Computed values

| Compound | Space group | System | Theory | Remark | Result |
|---|---|---|---|---|---|
| NbV3O8 | Cm | - | r2SCAN+U | - | electron effective mass m_n* (density of states) 13 m₀; effective DOS N_c (T = 300 K) 1.2e+21 cm⁻³; energy difference from the first conduction band to the next with the same spin 0.16 eV; valence-band hole effective mass 28 m₀; m*_DOS,h 15 m₀; effective density of states in the valence band at 300 K 1.4e+21 cm⁻³ |
| Hf7ZrO16 | P1 | Al incorporated on the Zr sublattice, in the growth that favours it most | r2SCAN with HSE06 band edges | further charges may be stable | defect formation energy of the +1 charge state for E_F at the valence band edge 1.49 eV; defect formation energy of the 0 charge state for E_F at the valence band edge 2.66 eV; defect formation energy of the -1 charge state for E_F at the valence band edge 3.67 eV |
| CeYS2 | R-3m | - | DFT-r2SCAN | - | local magnetic moment on Ce 1.04 μB |
| Hf5NiSn3 | P63/mcm | - | DFT-r2SCAN | - | E_form -0.45 eV atom⁻¹ |
| Fe3CrV4O16 | C2 | - | r2SCAN+U | - | shear modulus of elasticity 56 GPa; Young's modulus of elasticity 149 GPa |
| AgTa0.75Sb0.25O3/K0.5Na0.5NbO3 on K0.5Na0.5NbO3(001) | - | - | a dielectric-dependent hybrid + SOC | - | valence band offset (first layer relative to the second layer) 0.411 eV; calculated bandgap of the first layer 3.424 eV; calculated bandgap of the second layer 3.067 eV |
| LiAg4F7 | P1 | - | DFT-r2SCAN | - | magnetic moment per atom 0.00 μB/atom |
| Cs2TbYS4 | P-3m1 | - | r2SCAN+rVV10 | - | hole effective mass m_h* in the (001) plane 0.92 m₀; m*_h,∥c 11 m₀ |
| Ra5Se4S | Immm | - | r2SCAN+rVV10 | - | energy above the hull (EAH) 4 meV/atom; cohesive energy (E_coh) 4.48 eV atom⁻¹; density ρ 6.35 g/cc; energy of formation including the spin-orbit interaction -2.255 eV atom⁻¹ |
| MgNiSn2 | Cmcm | - | DFT-r2SCAN | - | stiffness matrix element C11 122 GPa; stiffness matrix element C12 55.2 GPa; stiffness matrix element C13 55.1 GPa; stiffness matrix element C22 125 GPa; stiffness matrix element C23 58.6 GPa; stiffness matrix element C33 113 GPa |
| Zr2PdPt5 | Pbam | - | DFT-r2SCAN | - | E_form -1.07 eV atom⁻¹ |
| Ca2BN2F | Pnma | - | DFT-r2SCAN | - | n(B 2p) per atom summed over filled states 1.5; DOS-weighted average of E − E_VBM over occupied B 2p states -3.12 eV; n(N 2p) per atom summed over filled states 4.5; DOS-weighted average of E − E_VBM over occupied N 2p states -2.33 eV; n(F 2p) per atom summed over filled states 5.8; DOS-weighted average of E − E_VBM over occupied F 2p states -5.25 eV |